First-principles data

Within DFT (PBEsol), zincblende cadmium sulfide is found to have an isotropic average of the lattice thermal conductivity tensor at 300 K in the absence of isotopic disorder of 16.52 W/(m K).